Calculated properties

Q: What does r2SCAN+rVV10 give for Tl₂BaTcBr₈ (P2/m)?
A: The energy above the convex hull is 116 meV atom⁻¹, the cohesion energy is 3.25 eV atom⁻¹, the density ρ is 5.12 g/cm³ and the ΔH_f (incl. SOC) is -1.105 eV atom⁻¹.

Task: estimate the r2SCAN result for Ti₃Co₂Sn₃ (P-62m).
Answer: titanium electric field gradient (V_zz) 4.00 ×10²¹ V/m², EFG asymmetry parameter η at the Ti site 0.20, abs(C_Q) for Ti 23.9 MHz, maximum titanium nuclear quadrupole resonance (NQR) frequency 5.10 MHz, cobalt electric field gradient (V_zz) 1.88 ×10²¹ V/m² and EFG asymmetry parameter η at the Co site 0.00

Q: What does RPA+ on r2SCAN's orbitals give for Na hopping between interstitial positions in bixbyite In₂O₃ (+1 charge state) (remark: this method missed its lab check)?
A: The 3D migration barrier is 1.22 eV.

Q: What does r2SCAN+U give for MnSbF4 (I41/amd) (remark: elastically unstable)?
A: The density ρ is 4.40 g/cm³.

Q: What does r2SCAN give for ordered AgIn₀.₂₅Ga₀.₇₅ (Imm2)?
A: The indium electric field gradient (V_zz) is -5.31 ×10²¹ V/m², the EFG asymmetry parameter η at the In site is 0.48, the abs(C_Q) for In is 99.1 MHz and the maximum indium nuclear quadrupole resonance (NQR) frequency is 16.2 MHz.

Task: estimate the r2SCAN result for Sc₂ZrAlN (P4/mmm).
Answer: real part of the relative permittivity at 633 nm 17 and dielectric loss factor ε″ at 633 nm wavelength 25

Q: What does r2SCAN+U give for KCrF₆ (R-3)?
A: The Curie temperature (Tc) is 1.4 K, the magnetic ordering temperature in the mean-field approximation is 1.9 K, the Curie-Weiss temperature θ_CW is 1.9 K, the magnon bandwidth is 1.7 meV, the spin wave stiffness parameter D_sw is 4.2 meV Å² and the A_exch is 0.02 pJ/m.

Q: What does r2SCAN+U shifted to the HSE06 gap give for SrZnV(PO₄)₂ (P-1)?
A: The energy at which direct absorption first reaches 1 per micrometre is 4.90 eV, the calculated absorption onset energy minus bandgap is 1.59 eV, the energy at which direct absorption first reaches 10 per micrometre is 5.75 eV, the linear absorption coefficient (direct transitions, 589 nm) is 0.00 per μm and the η_max of an ideal 0.5 μm thick solar cell (direct transitions only) is 0.1 %.

Q: What does r2SCAN+rVV10 with HSE06 band edges give for a H interstitial in 1T-SnSe₂ (growth conditions giving the lowest defect formation energy)?
A: The formation energy at the VBM for charge state +1 is 0.17 eV and the formation energy at the VBM for charge state 0 is 1.45 eV.

Q: What does r2SCAN give for LaRuIrP₂ (I-4m2)?
A: The Bader volume averaged over La sites is 21.9 Å³, the Bader volume averaged over Ru sites is 15.8 Å³, the Bader volume averaged over Ir sites is 18.5 Å³ and the Bader volume averaged over P sites is 17.0 Å³.

Q: What does r2SCAN give for a (100) slab of Co₇Ni (Fm-3m) (terminated by 4 Co, with Co₃Ni beneath)?
A: The E_vac − E_F is 4.40 eV.

Measurements on unstrained Ga2Se3 (phase not stated) find a band gap of 1.9 eV.
Q: What does SG4 give for Ga₂Se₃ (P6₁) (under biaxial strain of +0.5% in the (10-10) plane)?
A: The calculated band-gap energy is 0.94 eV.

Task: estimate the r2SCAN result for Pd3FeAg2 (P4/mmm).
Answer: ΔH_f -0.11 eV atom⁻¹

Task: estimate the PBEsol result for AlB2-type NbB₂ (remark: without LO-TO splitting).
Answer: top zone-centre optical mode 808 1/cm

Q: What does r2SCAN+rVV10 give for Rb₂MgBr₃Cl (Immm)?
A: The ΔH_f is -2.00 eV atom⁻¹.

Task: estimate the r2SCAN+rVV10 result for Rb₃CuHg₂Cl₉ (P-3m1).
Answer: density of states at the Fermi energy including spin-orbit interaction 0.11 per eV per atom